compound & symmetry & theory & magnetic moment [μB per atom] \\
\hline
monoclinic Li$_{2}$MnO$_{2}$F & #12 & r²SCAN+U & 0.00 \\
trigonal Li$_{3}$SnP$_{2}$ & #164 & r2SCAN meta-GGA & 0.00 \\